{"compound": "tetragonal YHf₄Co₅", "space_group": "P4/mmm", "method": "DFT (PBEsol)", "unit cell volume [Å³]": 156.4, "number of formula units Z": 1, "volume per atom [Å³]": 15.64}
{"compound": "monoclinic SeO₂", "space_group": "C2/c", "method": "rev-vdW-DF2", "unit cell volume (Z = 4) [Å³]": 186.8}
{"compound": "Zn3S2Se", "space_group": "Cc", "method": "PET-OMat-S (machine-learned potential)", "unit cell volume [Å³]": 510.7, "number of atoms in the cell": 24}
{"compound": "orthorhombic Ca₂MgS₃", "space_group": "Immm", "method": "r2SCAN meta-GGA", "unit cell volume (12 atoms) [Å³]": 255.7, "volume per atom [Å³]": 21.31}
{"compound": "trigonal Sn₆O", "space_group": "P-31m", "method": "DFT (PBEsol)", "unit cell volume (Z = 1) [Å³]": 165.0}
{"compound": "orthorhombic CsYHgSe₃", "space_group": "Cmcm", "method": "r2SCAN meta-GGA", "unit cell volume (24 atoms) [Å³]": 766.2}
{"compound": "orthorhombic La₇SbSe₅", "space_group": "Cmcm", "method": "r2SCAN+rVV10", "unit cell volume (Z = 4) [Å³]": 1555}
{"compound": "Li4Rh2ZnPb", "space_group": "I-42d", "method": "r2SCAN meta-GGA", "unit cell volume [Å³]": 466.6, "number of formula units Z": 4}
{"compound": "monoclinic Ba₄Mo₂S₅O₃", "space_group": "C2/m", "method": "r2SCAN meta-GGA", "unit cell volume [Å³]": 591.0, "number of atoms in the cell": 28}
{"compound": "orthorhombic La₃AuZn", "space_group": "Cmcm", "method": "r2SCAN meta-GGA", "unit cell volume [Å³]": 583.6, "number of atoms in the cell": 20}
{"compound": "SnS", "space_group": "P-6m2", "method": "DFT-LDA", "unit cell volume [Å³]": 46.34, "number of atoms in the cell": 2, "volume per atom [Å³]": 23.17}
{"compound": "trigonal ScInF₆", "space_group": "P312", "method": "r2SCAN+rVV10", "unit cell volume [Å³]": 128.2, "number of formula units Z": 1, "volume per atom [Å³]": 16.03}
{"compound": "tetragonal WPt", "space_group": "P4/nmm", "method": "DFT (PBEsol)", "unit cell volume (4 atoms) [Å³]": 61.20}
{"compound": "monoclinic Bi₃Sb₂Se₂", "space_group": "C2/m", "method": "DFT (PBEsol)", "unit cell volume (14 atoms) [Å³]": 435.2, "volume per atom [Å³]": 31.08}
{"compound": "orthorhombic CeGaO₃", "space_group": "Pnma", "method": "r2SCAN+U", "unit cell volume [Å³]": 234.2, "number of formula units Z": 4}
{"compound": "Sr2OPo", "space_group": "P4/nmm", "method": "GAM", "unit cell volume [Å³]": 241.9, "number of formula units Z": 2}
{"compound": "cubic SrHe₂TiF₆", "space_group": "Fm-3m", "method": "DFT (PBEsol)", "unit cell volume [Å³]": 626.7, "number of formula units Z": 4}
{"compound": "monoclinic LiVMoO₆", "space_group": "Cm", "method": "r2SCAN+rVV10", "unit cell volume [Å³]": 205.0, "number of formula units Z": 2}
{"compound": "tetragonal BaAcCu₂O₅", "space_group": "P4/mmm", "method": "r2SCAN meta-GGA", "unit cell volume (18 atoms) [Å³]": 251.1, "volume per atom [Å³]": 13.95}
{"compound": "trigonal InGaSb₂", "space_group": "P3m1", "method": "SevenNet-l3i5+D3(BJ) (machine-learned potential)", "unit cell volume [Å³]": 126.7, "number of formula units Z": 1}
{"compound": "trigonal GaAlAsSb", "space_group": "P3m1", "method": "PET-MAD-S 1.6 (machine-learned potential)", "unit cell volume [Å³]": 103.4, "number of atoms in the cell": 4, "volume per atom [Å³]": 25.86}
{"compound": "orthorhombic HfRuN₂", "space_group": "Pmma", "method": "r2SCAN meta-GGA", "unit cell volume [Å³]": 85.96, "number of atoms in the cell": 8}
{"compound": "ScAlO3", "space_group": "R-3c", "method": "PW91", "unit cell volume (hexagonal axes, 30 atoms) [Å³]": 290.3, "volume per atom [Å³]": 9.678}
{"compound": "cubic Hf₂Co₆B", "space_group": "Fm-3m", "method": "r2SCAN meta-GGA", "unit cell volume (Z = 4) [Å³]": 419.3, "volume per atom [Å³]": 11.65}
{"compound": "tetragonal PbSi₇", "space_group": "I-42m", "method": "PET-MAD-S 1.6 (machine-learned potential)", "unit cell volume [Å³]": 355.8, "number of formula units Z": 2}
{"compound": "hexagonal Ti₂SiGe", "space_group": "P-6m2", "method": "PET-OMat-S (machine-learned potential)", "unit cell volume [Å³]": 70.35, "number of formula units Z": 1}
{"compound": "trigonal Ac₂Hf₃O₉", "space_group": "P-3c1", "method": "r2SCAN meta-GGA", "unit cell volume (28 atoms) [Å³]": 416.4}
{"compound": "monoclinic Mn₆AlGe", "space_group": "C2/m", "method": "r2SCAN meta-GGA", "unit cell volume [Å³]": 225.3, "number of formula units Z": 2, "volume per atom [Å³]": 14.08}
{"compound": "cubic RuNiCuGa", "space_group": "F-43m", "method": "r2SCAN meta-GGA", "unit cell volume [Å³]": 196.9, "number of atoms in the cell": 16}
{"compound": "monoclinic SnPtSe₄", "space_group": "C2/m", "method": "SCAN+rVV10", "unit cell volume (Z = 2) [Å³]": 285.9}
{"compound": "rhombohedral ordered Sc₀.₅Ga₀.₅N", "space_group": "R-3m", "method": "r2SCAN meta-GGA", "unit cell volume (hexagonal axes, 12 atoms) [Å³]": 125.3}
{"compound": "orthorhombic CuGePSe", "space_group": "Pca2₁", "method": "r2SCAN meta-GGA", "unit cell volume [Å³]": 324.5, "number of atoms in the cell": 16, "volume per atom [Å³]": 20.28}